SnBi2Se2S (Imm2) was studied in PBE, where its unit cell volume equals 329.4 Å³ and its number of atoms in the cell equals 12.